{"compound": "CdHgSTe", "space_group": "Pmm2", "method": "SOGGA", "lowest optical phonon at the zone centre (negative if imaginary) [cm⁻¹]": 13.02}
{"compound": "RbHgAuS2", "space_group": "Cmme", "method": "HSE", "lowest optical phonon at the zone centre (negative if imaginary) [cm⁻¹]": -25.36}
{"compound": "Ta2HfC2Si", "space_group": "I4mm", "method": "HSE", "lowest optical phonon at the zone centre (negative if imaginary) [cm⁻¹]": 83.91}
{"compound": "HgTe (mercuric telluride)", "space_group": "P42/mnm", "system": "biaxially strained by +1% in the (001) plane", "method": "Stillinger-Weber (force field)", "lowest optical phonon at the zone centre (negative if imaginary) [cm⁻¹]": 17.30}
{"compound": "PbSi2CGe2", "space_group": "P3m1", "system": "+3% biaxial strain parallel to (11-20), zero out-of-plane strain", "method": "r²SCAN", "lowest optical phonon at the zone centre (negative if imaginary) [cm⁻¹]": 61.42}
{"compound": "Zr3RhGa5", "space_group": "P-62m", "method": "GGA-PBEsol", "lowest optical phonon at the zone centre (negative if imaginary) [cm⁻¹]": 122.2, "resistivity from phonons at 300 K (in the basal plane) [μΩ cm]": 54.75, "resistivity from phonons at 300 K (along c) [μΩ cm]": 36.05, "electron-phonon coupling constant λ": 0.340, "electrons' mean free path at 300 K [nm]": 5.472}
{"compound": "Sc2SiGeSe6", "space_group": "R3", "system": "-1.5% biaxial strain in the (0001) plane", "method": "HSE06+D3(BJ)", "lowest optical phonon at the zone centre (negative if imaginary) [cm⁻¹]": 84.62}
{"compound": "Sr2PbO4-type cadmium orthostannate", "system": "biaxially strained by +2.4% in the (100) plane", "method": "r²SCAN", "lowest optical phonon at the zone centre (negative if imaginary) [cm⁻¹]": 70.33}
{"compound": "InGa3Te3Se", "space_group": "P3m1", "system": "+0.75% biaxial strain in the (0001) plane", "method": "rVV10", "lowest optical phonon at the zone centre (negative if imaginary) [cm⁻¹]": 16.59}
{"compound": "Li6S2Se", "space_group": "I4/mmm", "system": "+0.75% biaxial strain in the (001) plane", "method": "GGA-PBEsol", "lowest optical phonon at the zone centre (negative if imaginary) [cm⁻¹]": 117.1, "mean electronic relative permittivity": 4.111, "long-wavelength refractive index (mean over directions)": 2.027, "birefringence (extraordinary less ordinary index)": -0.002}
{"compound": "PbGe4C", "space_group": "P3m1", "method": "DFT-LDA", "lowest optical phonon at the zone centre (negative if imaginary) [cm⁻¹]": 29.11}
{"compound": "Al2B4N3P3", "space_group": "C222", "method": "r²SCAN", "lowest optical phonon at the zone centre (negative if imaginary) [cm⁻¹]": 188.4, "mean lattice thermal conductivity at 300 K [W/(m K)]": 31.27, "mean lattice thermal conductivity at 300 K with a single isotope of each element [W/(m K)]": 31.57}